With r2SCAN meta-GGA, we obtain for tetragonal Ba2Mg4AgSn3 in P-4m2, tetragonal a worst-axis resistivity scaling figure of merit ρ0 × λ of 78.8 ×10⁻¹⁶ Ω m².
Calculations on monoclinic Ca2CeTaN4 in P2/m, monoclinic with r2SCAN meta-GGA yield a worst-axis resistivity scaling figure of merit ρ0 × λ of 32.8 ×10⁻¹⁶ Ω m².
Calculations on orthorhombic La4Ni3Ge12 in Pmm2, orthorhombic with r2SCAN meta-GGA yield a worst-axis resistivity scaling figure of merit ρ0 × λ of 182 ×10⁻¹⁶ Ω m².
With r2SCAN meta-GGA, we obtain for FeIrAs4 in P2/m a worst-axis resistivity scaling figure of merit ρ0 × λ of 248 ×10⁻¹⁶ Ω m².
Calculations on tetragonal Ta5Zn in P4/mmm, tetragonal with r2SCAN meta-GGA yield a worst-axis resistivity scaling figure of merit ρ0 × λ of 24.3 ×10⁻¹⁶ Ω m².
Calculations on monoclinic Ni2IrZn in Cm, monoclinic with r2SCAN meta-GGA yield a worst-axis resistivity scaling figure of merit ρ0 × λ of 19.3 ×10⁻¹⁶ Ω m².
Calculations on trigonal Ba2Pd4AlSn in P-3m1, trigonal with r2SCAN meta-GGA yield a worst-axis resistivity scaling figure of merit ρ0 × λ of 173 ×10⁻¹⁶ Ω m².
With r2SCAN meta-GGA, we obtain for hexagonal Y3Au5 in P-62m, hexagonal a worst-axis resistivity scaling figure of merit ρ0 × λ of 24.8 ×10⁻¹⁶ Ω m².